Calculated properties

[PBEsol] VSi₅C₆ (#115): conventional cell volume = 126.0 Å³, number of formula units Z = 1, volume per atom = 10.50 Å³
[PBE] CoAs (Pnma): conventional cell volume (8 atoms) = 108.7 Å³
[TM] Ag₂MgI₄ (#111): conventional cell volume = 250.7 Å³, number of formula units Z = 1, volume per atom = 35.81 Å³
[r2SCAN+rVV10] face-centered cubic Pd: conventional cell volume (4 atoms) = 59.19 Å³
[r2SCAN+U] NiCo₂Ti₃(PO₄)₆ (#146): conventional cell volume (hexagonal axes, 108 atoms) = 1300 Å³, volume per atom = 12.04 Å³
[r2SCAN] Ti₂SiC MAX phase: conventional cell volume (8 atoms) = 103.1 Å³, volume per atom = 12.89 Å³
[r2SCAN] TmNi₄In (#216): conventional cell volume (24 atoms) = 333.4 Å³
[PET-OMat-S (machine-learned potential)] Ba₃Au₂In₇ (#166): conventional cell volume (hexagonal axes, 36 atoms) = 1052 Å³, volume per atom = 29.22 Å³